PET-OMat-S (machine-learned potential) predicts that Co3NiGeSi3 (Pm) has a unit cell volume (Z = 1) of 97.80 Å³.

optB88-vdW predicts that Pb3(B3O7)(NO3) (Pnma) has a unit cell volume of 933.6 Å³ and a number of formula units Z of 4.

PET-OMat-S (machine-learned potential) gives NaCN (sodium cyanide) (Cc) a unit cell volume (Z = 4) of 202.7 Å³.

HSEsol predicts that CsPt2S3 (R-3m) has a unit cell volume (hexagonal axes) of 904.7 Å³ and a number of formula units Z of 6.

MACE-MPA-0 (machine-learned potential) gives Fe5Al3 (Im-3m) a unit cell volume of 189.6 Å³ and a number of atoms in the cell of 16.

r²SCAN+rVV10 gives MgTiCl6 (R3) a unit cell volume (hexagonal axes) of 567.4 Å³, a number of atoms in the cell of 24 and a volume per atom of 23.64 Å³.

HISS predicts that Si4CGe3 (P3m1) has a unit cell volume of 145.2 Å³ and a number of atoms in the cell of 8.

MACE-MPA-0 (machine-learned potential) predicts that KNaZn3O4 (Cm) has a unit cell volume (18 atoms) of 254.8 Å³.

MS2 predicts that rock-salt lanthanum phosphide (Fm-3m) has a unit cell volume of 220.0 Å³ and a number of formula units Z of 4.

r²SCANh gives K3FeO3 (C2/m) a unit cell volume of 495.6 Å³ and a number of atoms in the cell of 28.

SevenNet-0 (machine-learned potential) gives Ti4NiZn (P4/mmm) (remark: doubtful: it relaxed to a cell whose proportions differ from the given one's by over 8%) a unit cell volume of 93.23 Å³ and a number of formula units Z of 1.

r2SCAN meta-GGA predicts that LuThAl6 (P-6m2) has a unit cell volume of 160.1 Å³ and a number of formula units Z of 1.

DFT-LDA gives La2Mn3AuSi4 (P-4m2) a unit cell volume of 167.1 Å³, a number of formula units Z of 1 and a volume per atom of 16.71 Å³.

r2SCAN meta-GGA gives NaBaLaBr6 (P3) a unit cell volume of 277.7 Å³, a number of formula units Z of 1 and a volume per atom of 30.86 Å³.

r²SCAN+rVV10 predicts that ZnRuF7 (P-3) has a unit cell volume of 674.5 Å³, a number of atoms in the cell of 54 and a volume per atom of 12.49 Å³.

r2SCAN meta-GGA gives layered double perovskite BaLaCo2O6 a unit cell volume (Z = 1) of 115.6 Å³ and a volume per atom of 11.56 Å³.

r2SCAN meta-GGA predicts that Ga5BP6 (Cm) has a unit cell volume (24 atoms) of 446.1 Å³.

r2SCAN meta-GGA predicts that FePt2Ni (I-4m2) has a unit cell volume (Z = 2) of 108.4 Å³ and a volume per atom of 13.55 Å³.

PET-OMat-S (machine-learned potential) gives ordered Ba0.5Sr0.5WO4 (I-4) a unit cell volume (24 atoms) of 396.5 Å³ and a volume per atom of 16.52 Å³.

DFT-LDA gives SnTe2 (I4/mmm) a unit cell volume (12 atoms) of 360.2 Å³.

r2SCAN meta-GGA gives Ga4GeSb2Se (I-42m) a unit cell volume (Z = 2) of 421.4 Å³.

r²SCAN+D4 gives GeTe (germanium telluride) (P213) a unit cell volume of 226.2 Å³, a number of formula units Z of 4 and a volume per atom of 28.27 Å³.

r2SCAN meta-GGA predicts that alabandite (manganese(II) sulfide) has a unit cell volume (Z = 4) of 138.1 Å³ and a volume per atom of 17.26 Å³.

DFT (PBEsol) predicts that ordered Ba0.75Ca0.25Si2 (R32) has a unit cell volume (hexagonal axes) of 853.2 Å³ and a number of atoms in the cell of 36.

DFT-LDA gives ordered Cd0.5Zn0.5Se (R3m) a unit cell volume (hexagonal axes) of 589.8 Å³, a number of atoms in the cell of 24 and a volume per atom of 24.58 Å³.

r2SCAN meta-GGA gives TiSi2 (Cmmm) a unit cell volume (12 atoms) of 175.0 Å³.

r²SCAN+U gives Na2CoTiO4 (P2/c) a unit cell volume (Z = 2) of 170.1 Å³.

rigid-ion Morse (force field) predicts that MgGeO3 (magnesium metagermanate) (Cm) has a unit cell volume of 217.6 Å³ and a number of atoms in the cell of 20.

r2SCAN meta-GGA gives ordered YSc1.5In0.5N3 (Pm) a unit cell volume (12 atoms) of 178.2 Å³ and a volume per atom of 14.85 Å³.

PET-OMat-S (machine-learned potential) gives Co4AlFe3 (Im-3m) a unit cell volume (16 atoms) of 185.2 Å³ and a volume per atom of 11.57 Å³.

r2SCAN meta-GGA gives InGa3SbAs3 (Amm2) a unit cell volume of 410.0 Å³ and a number of formula units Z of 2.

r²SCAN+rVV10 gives ordered CuIn0.5Ga0.5Se2 (I-4) a unit cell volume of 365.4 Å³, a number of atoms in the cell of 16 and a volume per atom of 22.84 Å³.